Calculated properties

According to GGA-PBE, delta-tungsten mononitride has a conventional cell volume (Z = 1) of 20.75 Å³ and a volume per atom of 10.38 Å³.